SG4 gives CuPt-ordered In2AsSb (R3m) a cell volume (hexagonal axes) of 375.3 Å³ and a number of formula units Z of 3.
PET-OMat-S (machine-learned potential) predicts that NiCoV6 (Pm-3) has a cell volume of 101.0 Å³ and a number of formula units Z of 1.
GGA-PBEsol predicts that hydrophilite (calcium dichloride) has a cell volume of 164.2 Å³ and a number of atoms in the cell of 6.
GGA-PBEsol predicts that Fe5Ge (P4/mmm) (remark: doubtful: it relaxed to a cell whose proportions differ from the given one's by over 8%) has a cell volume (Z = 1) of 66.89 Å³ and a volume per atom of 11.15 Å³.
SevenNet-l3i5 (machine-learned potential) predicts that CdSr2As2 (Cmc21) has a cell volume (20 atoms) of 591.6 Å³.
r²SCAN predicts that Ni2Co2TiZr3Ge4 (Pm) has a cell volume of 180.1 Å³ and a number of formula units Z of 1.
SevenNet-l3i5+D3(BJ) (machine-learned potential) predicts that Bi2Na2O2SSe (P4mm) has a cell volume of 150.0 Å³ and a number of atoms in the cell of 8.
SevenNet-l3i5 (machine-learned potential) predicts that RhIrZrMg (F-43m) has a cell volume of 266.2 Å³ and a number of formula units Z of 4.
r²SCAN predicts that ZrLuPSe (R3m) has a cell volume (hexagonal axes) of 247.5 Å³ and a number of atoms in the cell of 12.
r2SCAN+U+rVV10 predicts that K2WBr6 (I4/m) has a cell volume (Z = 2) of 551.5 Å³ and a volume per atom of 30.64 Å³.
SevenNet-0 (machine-learned potential) gives Mg2TiCrO6 (P4/mmm) a cell volume (Z = 1) of 110.9 Å³ and a volume per atom of 11.09 Å³.
r2SCAN+rVV10 predicts that TaHf2Te6 (C2/m) has a cell volume of 531.1 Å³, a number of formula units Z of 2 and a volume per atom of 29.51 Å³.
HSE06 gives ilmenite cobalt metatitanate a cell volume (hexagonal axes) of 307.8 Å³, a number of atoms in the cell of 30 and a volume per atom of 10.26 Å³.
PBE+D3 predicts that In4P2AsSb (R3m) has a cell volume (hexagonal axes) of 701.3 Å³ and a number of formula units Z of 3.
r2SCAN+rVV10 gives CuCsF4 (P4/mmm) a cell volume of 92.58 Å³ and a number of atoms in the cell of 6.
r2SCAN+rVV10 predicts that AgCsO (I4/mmm) has a cell volume (Z = 8) of 629.0 Å³.
PET-MAD-S 1.6 (machine-learned potential) predicts that Hf3Rh6Zn2Ga (Immm) has a cell volume of 361.6 Å³, a number of atoms in the cell of 24 and a volume per atom of 15.07 Å³.
r²SCAN gives TaRuO4 (I41md) a cell volume (Z = 4) of 269.3 Å³.
GGA-PBEsol gives SrMg2SbBi (Cm) a cell volume of 304.7 Å³, a number of formula units Z of 2 and a volume per atom of 30.47 Å³.
r²SCAN gives GaCuO (P21/m) a cell volume (72 atoms) of 823.7 Å³.
r²SCAN gives YSr4CsAs4 (C2/m) a cell volume (Z = 2) of 660.6 Å³.
r2SCANh predicts that lithium zirconium nitride (Li2ZrN2) (P-3m1) has a cell volume of 50.25 Å³, a number of formula units Z of 1 and a volume per atom of 10.05 Å³.
r²SCAN gives Ru3GdSi2 (P6/mmm) a cell volume of 96.54 Å³ and a number of atoms in the cell of 6.
GFN1-xTB (tight binding) predicts that CSi3 (R3m) has a cell volume (hexagonal axes) of 195.3 Å³, a number of atoms in the cell of 12 and a volume per atom of 16.28 Å³.